Computed values

| Compound | Symmetry | Method | Result |
|---|---|---|---|
| La2ScO2 | I4/mmm | HSEsol+SOC | volume of the conventional unit cell (Z = 2) 270.6 Å³ |
| Hg$_2$Pb$_2$TeSe$_3$ | Fmm2 | DFT-PBEsol | volume of the conventional unit cell 1123 Å³; number of formula units Z 4 |